the Y-Au-Al compound YAuAl₃ [I4mm] was studied in DFT (r2SCAN), where its resistivity ρ at 300 K equals 18.0 μΩ·cm.

LaYH₂I₄ [P6̄m2] was studied in r²SCAN+rVV10, where its energy offset between the first and second valence bands equals 0.47 eV.

Within DFT (r2SCAN), Sr₃CaF₈ (strontium calcium fluoride) [I4/mmm] is found to have an average electron effective mass of 0.56 m0.

La₂Co₂SnSi (lanthanum cobalt tin silicide) [P4mm] was studied in DFT (r2SCAN), where its imaginary part of the dielectric constant due to interband transitions at 0.5 eV equals 20, its imaginary part of the dielectric constant due to interband transitions at 0.75 eV equals 20, its imaginary part of the dielectric constant due to interband transitions at 1 eV equals 25, its imaginary part of the dielectric constant due to interband transitions at 1.25 eV equals 22, its imaginary part of the dielectric constant due to interband transitions at 1.5 eV equals 17 and its imaginary part of the dielectric constant due to interband transitions at 2 eV equals 13.

Within an optimally tuned hybrid with spin-orbit coupling, CaIn₂Se₄ (calcium indium selenide) [R3̄m] is found to have a calculated energy band gap of 1.41 eV.

LiPa₃O₈ (lithium protactinium oxide) [Pm3̄m] was studied in hybrid DFT (HSE06), where its calculated minimum vertical gap between the valence and conduction bands equals 4.35 eV, its calculated SOC-corrected band gap equals 4.08 eV, its density equals 9.27 g/cc and its energy relative to the most stable decomposition products equals -28 meV per atom.

Within DFT (r2SCAN), CoZr₆Cl₁₅ (cobalt zirconium chloride) [Im3̄m] is found to have a ΔE_hull of 0.0 meV per atom, a cohesive energy (E_coh) of 4.65 eV atom⁻¹ and a density of 3.49 g/cc.

BSeF [R3m] was studied in r²SCAN and r²SCAN+rVV10, where its ordinary index of refraction no (E ⊥ c) equals 2.320 and its nc equals 1.604.

SrSi₇P₁₀ [P1] was studied in DFT (r2SCAN) (remark: signs depend on the cell's orientation), where its piezoelectric charge constant (d21) equals 0.2 pC/N, its piezoelectric charge constant (d22) equals 2.6 pC/N, its piezoelectric charge constant (d23) equals -0.9 pC/N, its piezoelectric charge constant (d24) equals 2.2 pC/N, its piezoelectric charge constant (d25) equals 0.8 pC/N and its piezoelectric charge constant (d26) equals 4.9 pC/N.

Pt₄Si (platinum silicide) [P4/nmm] was studied in DFT (r2SCAN), where its magnetic moment equals 0.00 Bohr magnetons per atom.

K2LiCoF6 [Immm] was studied in r²SCAN+U, where its ΘCW equals -11 K.

MnF3 [P21/c] was studied in r²SCAN+U, where its ΔE_hull equals 52 meV per atom and its density equals 3.70 g/cc. Measurements on MnF3 (triclinic, distorted rhombohedral, P-1) find a density of 3.66 g/cm³ (powder, X-ray diffraction).

ZrMo2Fe9 [R-3m] was studied in DFT (r2SCAN), where its electric field gradient Vzz at Zr equals 7.20 ×10²¹ V/m², its quadrupole asymmetry parameter for zirconium equals 0.00, its abs(CQ) for Zr equals 30.7 MHz, its highest-frequency Zr NQR line equals 9.20 MHz, its electric field gradient Vzz at Mo equals 3.35 ×10²¹ V/m² and its quadrupole asymmetry parameter for molybdenum equals 0.00.

Within DFT (r2SCAN), Zr₅Sn₃C (zirconium tin carbide) [P6₃/mcm] is found to have a 2p orbital population per C atom (occupied states) of 3.3 and an EF-referenced center of mass of the occupied C 2p partial DOS of -3.21 eV.

Within r²SCAN0, RbCa₂₃BiZr₃O₃₂ [Amm2] is found to have a calculated energy band gap of 4.84 eV.

Within DFT (r2SCAN), NiPt3Al [Cmcm] is found to have a mean Bader atomic volume of nickel of 10.2 Å³, a mean Bader atomic volume of platinum of 18.3 Å³ and a mean Bader atomic volume of aluminum of 4.7 Å³.